Calculations on Nb2PtS6 (space group C2/m, #12) with HSE06 yield a bandgap calculated with spin–orbit coupling (SOC) of 0.00 eV.